First-principles data

## MoVS<sub>3</sub>Se (P3m1)
DFT-LDA results
magnetic moment: 0.00 μB/formula unit

## HfTaC (Pnma)
revTPSS results
magnetic moment per formula unit: 0.00 μB